According to DFT-HSE06, monoclinic VHP2O7 (space group P21, #4) has a calculated energy gap of 3.18 eV.

At the r2SCAN+rVV10 and r2SCAN level, monoclinic PdSiS3 (space group C2/m, #12) shows a frequency of the strongest IR mode of 449 cm⁻¹, an absolute infrared intensity of the most intense band of 581 km/mol, a summed IR intensity ΣI_IR of 1201 km/mol and a highest LO frequency of the IR-active modes of 582 cm⁻¹.

According to r2SCANh, monoclinic CaAl2O4 (monocalcium aluminate) (space group P21, #4) has a static dielectric constant ε_0 of 8.6.

According to DFT-r2SCAN, cubic VFeRu2 (space group Fm-3m, #225) has a reflectance at 450 nm of 64 %, a reflectance at 550 nm of 67 %, a reflectance at 633 nm of 62 % and a reflectance at 650 nm of 62 %.

At the MACE-MPA-0 (machine-learned potential) level, tetragonal ZrTiPt2Cu2In2 (space group P-4m2, #115) (remark: without LO-TO splitting) shows a top zone-centre optical mode of 203 cm⁻¹.

At the DFT-r2SCAN level, cubic Y3Ni6Al2 (space group Im-3m, #229) shows a crystallographic density D_x of 6.38 g/cm^3, an energy relative to competing phases of -14 meV atom⁻¹, a cohesion energy of 4.84 eV per atom and a Fermi-level density of states of 0.55 per eV per atom.

At the DFT-r2SCAN level, orthorhombic Hf2N2S (space group Immm, #71) shows a crystallographic density D_x of 8.426 g/cm^3, a mean distance to the closest neighbouring atom of 2.222 Å, a lattice parameter along the a axis of 3.495 Å, a lattice constant b of 4.119 Å, a length of lattice vector c of 11.42 Å and a smallest separation between any hafnium atom and another atom of 2.116 Å.

At the DFT-r2SCAN level, Ca2Cu3AgSn4 (space group P-4m2) shows a cell volume per atom of 21.8 Å³/atom.

At the r2SCAN+rVV10 level, Y4SnAsSe2 (space group P2/m) shows a perceptual lightness L* of 63, a CIELAB red-green coordinate a* of 1, a b* value of -3 and a chroma C* of 3.

At the DFT-r2SCAN level, tetragonal K2MgB4N4H20 (space group I41/a, #88) shows a size of the Mg NMR quadrupolar coupling C_Q of 3.36 MHz, a highest-frequency Mg NQR line of 1.01 MHz, a zz component of the B electric-field-gradient tensor in its principal axis system of 0.71 ×10²¹ V/m², an EFG asymmetry parameter η at the B site of 0.16, a size of the B NMR quadrupolar coupling C_Q of 0.701 MHz and a highest-frequency B NQR line of 0.352 MHz.

At the r2SCAN+rVV10 level, the rhombohedral CsYbS2 (0001) surface (space group R-3m, #166) (half a layer of Cs termination above S) shows an Yb magnetic moment (topmost sites, within atomic spheres) of 0.75 μB.

According to r2SCAN+rVV10, hexagonal NpHBr2 (space group P63/mmc, #194) has a cohesion energy of 4.06 eV per atom, a crystallographic density D_x of 6.96 g/cm^3 and a heat of formation with spin-orbit effects included of -1.452 eV per atom.